When F at the Se position (F_Se) in Te2Se [P6_3mc] is calculated with r²SCAN+rVV10 with HSE06 band edges (remark: further charges may be stable), the ε(+1/-1) − Ev is 0.77 eV and the Ec − ε(+1/-1) is 0.03 eV. When YScIn2N4 [P4/mmm] (+3.6% biaxial strain in the (001) plane, other dimensions held) is calculated with revM11 (remark: doubtful), the calculated VBM–CBM gap is 4.99 eV. We ran r²SCAN on YTaO4 [P21/c] and found that its effective electron mass along c* is 0.80 m0, its electron effective mass along the b axis is 2.8 m0 and its me*[100] is 5.2 m0. We ran r²SCAN on a neutral Mg vacancy defect (Vac_Mg) (site 2 of 5) in Mg15Sb [P-6m2] (cell size N_atoms = 48) and found that its average outward relaxation of the first-neighbor shell around the defect is -0.027 Å and its displacement d_max of the most displaced host atom is 0.044 Å. We ran r²SCAN on Y2Cd [I4/mmm] and found that its bulk modulus K is 52 GPa. When GaBF4 [Pnma] is calculated with r²SCAN, the Pugh's ratio B/G is 1.91, the longitudinal sound velocity is 2.63 km/s, the shear wave velocity is 1.46 km/s, the average sound velocity is 1.63 km/s, the Debye characteristic temperature is 201 K and the κ_min is 0.53 W m-1 K-1. We ran optB86b-vdW on LaNiC2 [Amm2] and found that its heat of formation is -0.32 eV/atom. We ran r²SCAN on BaNiSi [P2_13] and found that its ħω_p (intraband, unscreened) is 2.16 eV, its lowest plasmon energy ħω_pl is 11.66 eV, its solar absorptance of an opaque sample is 49 %, its visible light transmission (VLT) through a 10 nm film is 23 % and its mean imaginary part of the interband dielectric function from 800 to 2500 nm is 23. We ran r²SCAN+rVV10 on Ag(100) deposited on WC(10-10) and found that its interface separation energy is 2.60 J m⁻², its shortest interfacial contact distance is 2.46 Å and its ΔΦ (Ag relative to WC) is -1.17 eV. We ran r²SCAN on RbAu(SO4)2 [P-1] and found that its Pugh's ratio B/G is 1.90, its longitudinal sound velocity is 2.95 km/s, its shear wave velocity is 1.64 km/s, its average sound velocity is 1.83 km/s, its Debye characteristic temperature is 222 K and its κ_min is 0.57 W m-1 K-1. When Pd13Au3 [Amm2] is calculated with r²SCAN, the shortest Pd–Pd distance is 2.76 Å and the Pd–Au nearest-neighbor distance is 2.77 Å. When Sr2Ni2AsP [P-6m2] is calculated with r²SCAN, the colour parameter L* is 74, the redness (a*) is -10, the yellowness (b*) is 20 and the colour coordinate C* (CIELAB) is 22.